Calculated properties

Compound	Symmetry	Case	Functional	Remark	Result
Y<sub>5</sub>SiSe<sub>4</sub>	I4/m	-	r²SCAN	-	color coordinate L* 56; CIELAB a* -8; colour coordinate b* -3; CIELAB chroma C* 9
Ba2TeSe5	Cm	(001) surface, ending in 2 Se over Ba, from the bulk band edges	r2SCAN+rVV10	-	surface EA 3.99 eV
nickel gold selenide (NiAuSe<sub>2</sub>)	P6<sub>3</sub>/mmc	-	r²SCAN	-	distance between the nearest gold and selenium atoms 2.42 Å; distance between the nearest nickel and selenium atoms 2.42 Å
LaPdPb	P-62m	(10-10) surface, 13.4 Å film	HSE	-	mean density of states in a window of roughly ±0.2 eV centred on E<sub>F</sub> 0.437 states/eV per atom
niobium boride (NbB<sub>2</sub>)	P6<sub>3</sub>/mmc	-	rSCAN	-	mean density of states in a window of roughly ±0.4 eV centred on E<sub>F</sub> 0.120 states/eV per atom
cobalt iron chromium oxide (CoFeCrO<sub>4</sub>)	P4<sub>1</sub>22	-	HSE	-	calculated minimum vertical gap between the valence and conduction bands 3.20 eV
magnesium lead tin telluride (Mg<sub>2</sub>PbSnTe<sub>4</sub>)	Pmm2	-	r²SCAN	-	calculated E<sub>g</sub> 0.62 eV
SrCu2Ga	R-3m	-	r²SCAN	-	√⟨u_c²⟩ of Sr at 298 K 0.108 Å; root-mean-square displacement of strontium perpendicular to the c axis at 298 K 0.123 Å; √⟨u_c²⟩ of Cu at 298 K 0.120 Å; root-mean-square displacement of copper perpendicular to the c axis at 298 K 0.088 Å; √⟨u_c²⟩ of Ga at 298 K 0.160 Å; root-mean-square displacement of gallium perpendicular to the c axis at 298 K 0.081 Å
a-O-In-Ga-Zn (14.3 at.% In, 14.3 at.% Ga and 14.3 at.% Zn, balance O)	-	Cr<sub>In</sub> defect	HSE	this method missed its lab check; a learned potential made the glass	σ[ε<sub>vert</sub>(+2→+1) − E<sub>VBM</sub>] over sites 0.33 eV; σ[ε<sub>vert</sub>(0→+1) − E<sub>VBM</sub>] over sites 0.30 eV; σ[ε<sub>vert</sub>(-1→0) − E<sub>VBM</sub>] over sites 0.48 eV
barium palladium bismuth oxide (Ba<sub>7</sub>PdBi<sub>2</sub>O<sub>2</sub>)	I4/mmm	-	r2SCAN+rVV10	-	distance between the nearest barium and oxygen atoms 2.66 Å; distance between the nearest barium and bismuth atoms 3.57 Å; distance between the nearest barium and palladium atoms 3.74 Å
intermetallic V<sub>2</sub>Al<sub>3</sub>	C2/m	ε_[001] = -2%, uniaxial	GGA-PBEsol	-	mean density of states in a window of roughly ±0.2 eV centred on E<sub>F</sub> 0.398 states/eV per atom; energy relative to the unstrained structure 3.159 meV atom⁻¹; σ (uniaxial, tension positive) -3.415 GPa
calcium magnesium nickel oxide (CaMg<sub>6</sub>NiO<sub>8</sub>)	P4/mmm	evaluated at temperature T = 600 K	r2SCAN+U	-	50% quantile of the κ<sub>L</sub>-weighted phonon frequency distribution for a 100 nm grain size 135 cm⁻¹; 90% quantile of the κ<sub>L</sub>-weighted phonon frequency distribution for a 100 nm grain size 371 cm⁻¹
Ba2BiIrO6	P-1	(100) surface, ending in half a plane of Bi over O, from the bulk band edges	r²SCAN	-	surface ionization energy 3.00 eV
barium osmium hydride (Ba<sub>2</sub>OsH<sub>6</sub>)	Fm-3m	-	WC	-	volume per atom 14.1 A^3/atom
barium magnesium telluride (BaMgTe<sub>2</sub>)	Pnma	V<sub>Ba</sub> defect, at the chemical potential limit most favorable to the defect	r2SCAN+rVV10 with HSE06 band edges	further charges may be stable	defect formation energy E^f for a mid-gap Fermi level 0.34 eV
Sr<sub>2</sub>O(CN<sub>2</sub>)	R-3m	Li<sub>Sr</sub> defect, at the chemical potential limit most favorable to the defect	r2SCAN with HSE06 band edges	further charges may be stable	ΔE<sub>f</sub>(q = +1) with the Fermi energy at the VBM 3.42 eV; ΔE<sub>f</sub>(q = 0) with the Fermi energy at the VBM 2.59 eV; ΔE<sub>f</sub>(q = -1) with the Fermi energy at the VBM 3.52 eV
Ca2Rh4PtB4	Fmmm	-	r²SCAN	-	PDOS(E<sub>F</sub>) of calcium 3d orbitals per eV per atom of Ca 0.052; PDOS(E<sub>F</sub>) of rhodium 4d orbitals per eV per atom of Rh 0.11; PDOS(E<sub>F</sub>) of platinum 5d orbitals per eV per atom of Pt 0.12; PDOS(E<sub>F</sub>) of boron 2p orbitals per eV per atom of B 0.075
Cd3HgS3Te	P3m1	-	PET-OMAD-S (machine-learned potential)	-	lowest optical phonon frequency at Γ (imaginary shown as negative) 23.12 cm⁻¹
tantalum titanium nitride (TaTiN)	P4/nmm	-	r2SCAN-L	-	formation energy from the elements -0.86 eV per atom
Pd8PtAl2	C2/m	-	r²SCAN	-	average interband contribution to Im(ε) in the 800–2500 nm range 57
ordered Mg<sub>0.5</sub>Cd<sub>0.5</sub>O	R3m	Mg<sub>i</sub> defect	HSE	further charges may be stable	double donor level (2+/1+) above E<sub>v</sub> 1.93 eV; double donor level (2+/1+) below E<sub>c</sub> 0.24 eV; donor level (1+/0) above E<sub>v</sub> 2.11 eV; donor level (1+/0) below E<sub>c</sub> 0.06 eV
lutetium scandium carbide (Lu<sub>2</sub>Sc<sub>2</sub>C<sub>3</sub>)	I2<sub>1</sub>3	temperature: 600, carriers: holes, doping: 19	r²SCAN	-	best-to-worst-axis S²σ ratio at 600 K from AMSET, at the hole concentration that maximises the best-axis S²σ 1.0; dimensionless figure of merit at 600 K, optimized over hole concentration, for an assumed phonon thermal conductivity 0.75; hole deformation potential 1.6 eV; clamped-ion permittivity ε<sub>∞</sub> used for AMSET transport calculations 14.9; static dielectric constant used in AMSET 50.4; ħω_po 48 meV
iron silicide (FeSi<sub>2</sub>)	-	(110) slab, thickness ~8 Å, Co replacing the outermost Fe atoms	GAM	-	mean density of states in a window of roughly ±0.2 eV centred on E<sub>F</sub> 0.794 states/eV per atom
β-Ga<sub>2</sub>O<sub>3</sub>(010) covered by WC	-	-	r²SCAN	-	specific interface energy γ<sub>i</sub> 3.32 J/m^2